Calculated properties

## Sc6MnPd5 (Immm)
r2SCAN results
scandium 3d occupation number per atom: 1.8
centroid of the occupied Sc 3d PDOS (EF = 0): -2.25 eV
manganese 3d occupation number per atom: 5.5
centroid of the occupied Mn 3d PDOS (EF = 0): -3.56 eV
palladium 4d occupation number per atom: 9.3
centroid of the occupied Pd 4d PDOS (EF = 0): -3.69 eV

## NiCoTi₄As₂ (Pm)
r2SCAN results
average atomic basin volume of titanium from Bader analysis: 10.5 Å^3
average atomic basin volume of cobalt from Bader analysis: 17.1 Å^3
average atomic basin volume of nickel from Bader analysis: 17.1 Å^3
average atomic basin volume of arsenic from Bader analysis: 21.1 Å^3

## ScAsS (P3m1)
PBEsol results
logarithmic average phonon frequency ω_log: 19.8 meV
London magnetic penetration depth of the defect-free crystal: 91 nm
ξ_clean: 531 nm
superconducting gap variation over the Fermi surface: 131 %
product λ⟨ω²⟩ of EPC constant and mean square phonon frequency: 250 meV²

## La₄Si₂O₇Se₃ (I4₁/amd)
r2SCAN results
hole eff. mass (ab plane): 1.7 m_e
effective hole mass along the crystallographic c axis: 1.2 m_e